First-principles data

We ran r2SCAN on Si3Sn (space group I4/mmm) and found that its cell volume is 143.7 Å³ and its number of formula units Z is 2.
We ran PET-OMat-S (machine-learned potential) on tetragonal nickel monoxide (space group I4/m) (remark: doubtful: it relaxed to a cell whose proportions differ from the given one's by over 8%) and found that its cell volume is 200.3 Å³ and its number of atoms in the cell is 16.
When trirutile magnesium ditantalate is calculated with r2SCAN, the cell volume (18 atoms) is 205.0 Å³ and the volume per atom is 11.39 Å³.
We ran LDA on hexagonal TiSTe (space group P6_3mc) and found that its cell volume is 127.6 Å³ and its number of formula units Z is 2.
We ran r²SCAN+rVV10 on monoclinic RbLiSnTe2 (space group C2/m) and found that its cell volume (20 atoms) is 682.8 Å³.
When orthorhombic SrTb2Se4 (space group Pnma) is calculated with HSE06, the cell volume is 785.1 Å³ and the number of formula units Z is 4.
We ran MACE-MPA-0 (machine-learned potential) on Ta5NbC6 (space group P-6) and found that its cell volume (12 atoms) is 147.7 Å³.
When TaS (space group P63/mmc) is calculated with HSE06, the cell volume is 60.40 Å³ and the number of formula units Z is 2.
We ran r²SCANh on RbCrSe2 (space group R3m) and found that its cell volume (hexagonal axes) is 297.7 Å³ and its number of formula units Z is 3.
When tetragonal Ti2Pd9Tl (space group P4/mmm) is calculated with r2SCAN, the cell volume (12 atoms) is 184.4 Å³ and the volume per atom is 15.37 Å³.
When orthorhombic Li3AgI4 (space group Amm2) is calculated with PBEsol, the cell volume (16 atoms) is 514.3 Å³.
When Ni (space group Fm-3m) is calculated with r2SCAN, the cell volume (4 atoms) is 42.23 Å³.
When HfSi3C3Sn (space group Cm) is calculated with PET-OMat-S (machine-learned potential), the cell volume (Z = 2) is 235.4 Å³.
We ran PBEsol on rhombohedral Pb7Se5Te2 (space group R3m) and found that its cell volume (hexagonal axes, 42 atoms) is 1613 Å³.
We ran r2SCAN on orthorhombic dibarium silicate and found that its cell volume is 447.7 Å³, its number of atoms in the cell is 28 and its volume per atom is 15.99 Å³.
When hexagonal TiNiP2 (space group P6_3/mmc) is calculated with r2SCAN, the cell volume (8 atoms) is 110.0 Å³.
We ran r2SCAN on trigonal LaIrSbO6 (space group P312) and found that its cell volume is 125.6 Å³, its number of atoms in the cell is 9 and its volume per atom is 13.96 Å³.
When cubic Ca6HfSe8 (space group Fm-3m) is calculated with r2SCAN, the cell volume is 1631 Å³ and the number of atoms in the cell is 60.
When rhombohedral Mg2Pb2SnS5 (space group R3m) is calculated with r²SCAN+SOC, the cell volume (hexagonal axes) is 677.5 Å³ and the number of atoms in the cell is 30.
When VFe2Al (space group Fm-3m) is calculated with revPBE, the cell volume (Z = 4) is 189.9 Å³ and the volume per atom is 11.87 Å³.
We ran MACE-MPA-0 (machine-learned potential) on orthorhombic Fe4Co3PtNi2 (space group Amm2) and found that its cell volume is 238.6 Å³ and its number of atoms in the cell is 20.
We ran r2SCAN on rhombohedral SnHg4Se2Te3 (space group R3m) and found that its cell volume (hexagonal axes) is 811.5 Å³ and its number of atoms in the cell is 30.
We ran PBE on Li4Cu2GeSb (space group P-4m2) and found that its cell volume is 116.4 Å³ and its number of formula units Z is 1.
We ran PBE on tetragonal SrCaTiSnO6 (space group I-4) and found that its cell volume (Z = 2) is 251.2 Å³ and its volume per atom is 12.56 Å³.